First-principles data

At the r²SCAN level, Al4ZrC4 (space group No. 164) shows a cell volume (Z = 2) of 212.5 Å³.
According to r²SCAN, Hf4AsN4Te (space group No. 187) has a cell volume V of 157.4 Å³, a number of atoms in the cell of 10 and a volume per atom of 15.74 Å³.
At the LDA level, wurtzite AlSb (space group P63mc) shows a volume of the conventional unit cell of 113.3 Å³ and a number of formula units Z of 2.
According to r²SCAN, BaZnInGa2 (space group No. 44) has a volume of the conventional unit cell of 238.0 Å³, a number of formula units Z of 2 and a volume per atom of 23.80 Å³.
At the GGA-PBEsol level, rutile nickel fluoride (space group No. 136) shows a cell volume V of 65.43 Å³ and a number of formula units Z of 2.
According to r²SCAN, CaFe6As4 (space group No. 187) has a unit-cell volume (11 atoms) of 166.9 Å³.
According to MS2, antiperovskite Lu3AlC (space group No. 221) has a cell volume of 102.5 Å³ and a number of formula units Z of 1.
According to LDA, W14TaMo (space group No. 121) has a unit cell volume of 503.1 Å³ and a number of formula units Z of 2.
According to vdW-DF-cx, VTaGe2Si2 (space group No. 5) has a conventional cell volume of 176.1 Å³ and a number of atoms in the cell of 12.
According to GFN1-xTB (tight binding), CV2 (space group No. 164) has a unit cell volume of 32.64 Å³ and a number of formula units Z of 1.
According to r2SCAN+rVV10, YBiCoS5 (space group No. 1) has a volume of the unit cell of 175.2 Å³, a number of atoms in the cell of 8 and a volume per atom of 21.90 Å³.
At the r²SCAN level, Ca2AuN (space group No. 160) shows a unit cell volume (hexagonal axes, 12 atoms) of 242.7 Å³.
According to r2SCAN+rVV10, Ba4P (space group Fdd2) has a volume of the unit cell of 2147 Å³, a number of atoms in the cell of 40 and a volume per atom of 53.67 Å³.
According to r²SCAN, Y2CuHfO6 (space group No. 26) has a conventional cell volume (60 atoms) of 796.2 Å³ and a volume per atom of 13.27 Å³.
According to r²SCAN, VNi3B5 (space group No. 63) has a unit cell volume (36 atoms) of 283.3 Å³ and a volume per atom of 7.870 Å³.
According to LDA, Cd2Zn5S6Se (space group No. 160) has a volume of the unit cell (hexagonal axes, 42 atoms) of 865.0 Å³.